r2SCAN gives Y3Mg4S8 in C2/m a 450 nm reflectance of 17 %, a 550 nm reflectance of 15 %, a 633 nm reflectance of 12 % and a 650 nm reflectance of 11 %.
r2SCAN predicts that ScZr2As3 in C2/m has a 450 nm reflectance of 43 %, a 550 nm reflectance of 38 %, a 633 nm reflectance of 37 % and a 650 nm reflectance of 37 %.
r2SCAN predicts that tetragonal Ni5Zn2Ge in I4/mmm has a 450 nm reflectance of 48 %, a 550 nm reflectance of 57 %, a 633 nm reflectance of 63 % and a 650 nm reflectance of 64 %.
r2SCAN gives monoclinic Nb6Ru5Pt in C2/m a 450 nm reflectance of 61 %, a 550 nm reflectance of 62 %, a 633 nm reflectance of 62 % and a 650 nm reflectance of 62 %.
r2SCAN gives La2NSe in R-3m a 450 nm reflectance of 24 %, a 550 nm reflectance of 13 %, a 633 nm reflectance of 8 % and a 650 nm reflectance of 9 %.
r2SCAN gives Ca2PdGa5 in Cmcm a 450 nm reflectance of 60 %, a 550 nm reflectance of 62 %, a 633 nm reflectance of 62 % and a 650 nm reflectance of 63 %.
r2SCAN gives orthorhombic Fe2MnAl in Immm a 450 nm reflectance of 54 %, a 550 nm reflectance of 57 %, a 633 nm reflectance of 60 % and a 650 nm reflectance of 60 %.
r2SCAN gives orthorhombic Tb3Ag3Ga8 in Immm a 450 nm reflectance of 59 %, a 550 nm reflectance of 59 %, a 633 nm reflectance of 61 % and a 650 nm reflectance of 61 %.